Computed values

Cs$_2$PuCl$_6$ in P$\bar{3}$m1, trigonal by r²SCAN+U → nearest neighbours (Pu–Cl) 2.61 Å, nearest neighbours (Cs–Cl) 3.72 Å
Y$_2$Rh in Pnma, orthorhombic by r²SCAN → resistivity times mean free path along worst axis 36.3 ×10⁻¹⁶ Ω m²
Y$_3$MgRuIr$_2$Zn$_2$ in Amm2, orthorhombic by r²SCAN → states at the Fermi level per eV per atom of its element (Y 4d) 0.39, states at the Fermi level per eV per atom of its element (Ru 4d) 0.45, states at the Fermi level per eV per atom of its element (Ir 5d) 0.23, states at the Fermi level per eV per atom of its element (Zn 3d) 0.008
BaLaFeNbO$_6$ in I$\bar{4}$, tetragonal by r²SCAN+U → nearest neighbours (Nb–O) 1.99 Å, nearest neighbours (Fe–O) 2.05 Å, nearest neighbours (La–O) 2.45 Å, nearest neighbours (Ba–O) 2.73 Å
HfIr in P2$_1$/m, monoclinic by r²SCAN → absorption of a small sphere in water (400 to 700 nm) 13 μm²/μm³, absorption of a small sphere in water (700 to 1350 nm) 4.8 μm²/μm³
CaAl$_2$/GaN(000$\bar{1}$) contact by r²SCAN with HSE06 band edges (remark: this method failed its lab check) → electron barrier 0.43 eV, hole barrier 2.72 eV
Fm-3m CaF2(110) on R-3c LaAlO3(10-14) by r²SCAN+rVV10 → work of separation 1.04 J/m², shortest distance across 2.27 Å, interface dipole -1.62 eV
Ca$_2$La$_4$Sn$_2$ON in I4/mmm, tetragonal by GGA-PBEsol → density of states within about 0.2 eV of the Fermi level 0.649 states/eV per atom